We ran r2SCAN+rVV10 on CdS(110) [F-43m] on ZnTe(110) [F-43m] (remark: this method missed its lab check) and found that its barrier height for electrons going from ZnTe to CdS is -1.28 eV.

When BAs(110) [F-43m] on BeS(110) [F-43m] is calculated with HSE (remark: this method missed its lab check), the barrier height for electrons going from BeS to BAs is 0.16 eV.

We ran HSE on Pna21 ZnGeN2(100) on P63mc GaN(10-10) (remark: this method missed its lab check) and found that its barrier height for electrons going from GaN to ZnGeN2 is 0.00 eV.